Q: What does PET-OMAD-S (machine-learned potential) give for orthorhombic Sc3Se (space group No. 63)?
A: The formation energy is -0.88 eV per atom.

Task: estimate the r²SCAN+rVV10 result for PtSnS4 (space group P2/m).
Answer: one-dimensional rms displacement of Pt atoms at 298 K 0.074 Å, one-dimensional rms displacement of Sn atoms at 298 K 0.092 Å and one-dimensional rms displacement of S atoms at 298 K 0.089 Å